formula & space group & theory & result & measured \\
\hline
La$_8$RhGe$_5$ & I-4 & r2SCAN & energy above hull 37 meV/atom; cohesive energy 4.92 eV/atom; states at Fermi level 0.40 per eV per atom; unenhanced Sommerfeld coefficient 13.3 mJ/(mol K²); density 6.42 g/cm³ & - \\
NaCl-type LaO & - & r2SCAN & energy above hull 13 meV/atom; cohesive energy 6.44 eV/atom; states at Fermi level 0.52 per eV per atom; unenhanced Sommerfeld coefficient 2.46 mJ/(mol K²); density 7.54 g/cm³ & - \\
Y2PdPt3Al4 & P-4m2 & r2SCAN & energy above hull 14 meV/atom; cohesive energy 5.53 eV/atom; states at Fermi level 0.70 per eV per atom; unenhanced Sommerfeld coefficient 16.5 mJ/(mol K²); density 8.88 g/cm³; formation energy with spin-orbit coupling -1.147 eV/atom & - \\
YSi & Pnma & r2SCAN & energy above hull 0.0 meV/atom; cohesive energy 5.30 eV/atom; states at Fermi level 0.45 per eV per atom; unenhanced Sommerfeld coefficient 2.14 mJ/(mol K²); density 4.47 g/cm³ & YSi (Cmcm): density = 4.515 g/cm³ (X-ray) \\
Mg$_2$TiRh$_3$ & Cmmm & r2SCAN & energy above hull 0.0 meV/atom; cohesive energy 4.83 eV/atom; states at Fermi level 0.32 per eV per atom; unenhanced Sommerfeld coefficient 4.50 mJ/(mol K²); density 7.67 g/cm³ & - \\
Ti6GaC & R-3 & r2SCAN & energy above hull 94 meV/atom; cohesive energy 5.20 eV/atom; states at Fermi level 0.65 per eV per atom; unenhanced Sommerfeld coefficient 12.24 mJ/(mol K²); density 4.93 g/cm³ & - \\
Sr$_3$Ir$_2$Sn$_4$ & C2/m & r2SCAN & energy above hull 48 meV/atom; cohesive energy 4.23 eV/atom; states at Fermi level 0.51 per eV per atom; unenhanced Sommerfeld coefficient 10.89 mJ/(mol K²); density 7.60 g/cm³; formation energy with spin-orbit coupling -0.597 eV/atom & - \\
InW$_3$Te$_3$ & P6$_3$/m & r2SCAN+rVV10 & energy above hull 106 meV/atom; cohesive energy 5.13 eV/atom; states at Fermi level 0.06 per eV per atom; unenhanced Sommerfeld coefficient 1.05 mJ/(mol K²); density 9.70 g/cm³; formation energy with spin-orbit coupling -0.056 eV/atom & - \\
Sr2Cu4ZnGa3 & P-4m2 & r2SCAN & energy above hull 53 meV/atom; cohesive energy 3.19 eV/atom; states at Fermi level 0.48 per eV per atom; unenhanced Sommerfeld coefficient 11.2 mJ/(mol K²); density 6.23 g/cm³ & - \\
SrAgAl$_4$ & Cmcm & r2SCAN & energy above hull 112 meV/atom; cohesive energy 3.32 eV/atom; states at Fermi level 0.23 per eV per atom; unenhanced Sommerfeld coefficient 3.24 mJ/(mol K²); density 4.09 g/cm³ & - \\
Pd$_2$Te$_2$Se & P2$_1$/m & r2SCAN & energy above hull 50 meV/atom; cohesive energy 3.36 eV/atom; states at Fermi level 0.47 per eV per atom; unenhanced Sommerfeld coefficient 5.55 mJ/(mol K²); density 7.94 g/cm³; formation energy with spin-orbit coupling -0.302 eV/atom & - \\
Ca$_5$YPt$_6$ & Cmmm & r2SCAN & energy above hull 27 meV/atom; cohesive energy 5.06 eV/atom; states at Fermi level 0.18 per eV per atom; unenhanced Sommerfeld coefficient 5.2 mJ/(mol K²); density 9.66 g/cm³; formation energy with spin-orbit coupling -0.949 eV/atom & - \\
Cr$_5$S$_8$ & C2/m & r2SCAN & energy above hull 29 meV/atom; cohesive energy 4.13 eV/atom; states at Fermi level 0.20 per eV per atom; unenhanced Sommerfeld coefficient 6.1 mJ/(mol K²); density 3.80 g/cm³ & - \\
ScZrAu & Cmcm & r2SCAN & energy above hull 97 meV/atom; cohesive energy 4.88 eV/atom; states at Fermi level 0.83 per eV per atom; unenhanced Sommerfeld coefficient 5.91 mJ/(mol K²); density 8.84 g/cm³; formation energy with spin-orbit coupling -0.524 eV/atom & - \\
YNi$_3$Al$_9$ & R32 & r2SCAN & energy above hull 0.0 meV/atom; cohesive energy 4.43 eV/atom; states at Fermi level 0.18 per eV per atom; unenhanced Sommerfeld coefficient 5.5 mJ/(mol K²); density 4.08 g/cm³ & - \\
Ti$_4$GaGe$_7$ & I-4m2 & r2SCAN & energy above hull 13 meV/atom; cohesive energy 4.50 eV/atom; states at Fermi level 0.21 per eV per atom; unenhanced Sommerfeld coefficient 6.1 mJ/(mol K²); density 6.68 g/cm³ & - \\